| Compound | Symmetry | Case | Theory | Sommerfeld coefficient γ [mJ/(mol K²)] |
|---|---|---|---|---|
| CoNiPdInSb | Pmm2, No. 25 | 1/1 superlattice | PBEsol+DMFT | 16.725 |
| Rh$_3$Ni(111) surface | Pm$\bar{3}$m, No. 221 | 10.7 Å thick film | PBEsol+DMFT | 39.584 |
| B19 MoPt | - | -1% [100] uniaxial strain | PBEsol+DMFT | 4.260 |
| V$_4$ZrS$_{10}$ | P$\bar{3}$m1, No. 164 | - | PBEsol+DMFT | 51.45 |
| VGaO$_2$(11$\bar{2}$0) surface | R$\bar{3}$m, No. 166 | 5.5 Å thick film | PBEsol+DMFT | 3.908 |
| CuAl2-type FeGe$_2$ | - | - | PBEsol+DMFT | 32.76 |
| Sc$_3$NiIn$_2$ | P4/mmm, No. 123 | - | PBEsol+DMFT | 11.868 |
| HfTaTi$_2$Se$_8$ | C2/m, No. 12 | - | PBEsol+DMFT | 14.00 |